Au₆MgCa₃Ge₄ (Imm2); r2SCAN; NN Au–Ge separation: 2.58 angstrom; first-neighbor distance r(Ge–Ge): 2.59 angstrom; NN Mg–Au separation: 2.67 angstrom; first-neighbor distance r(Au–Au): 2.82 angstrom; NN Ca–Au separation: 3.00 angstrom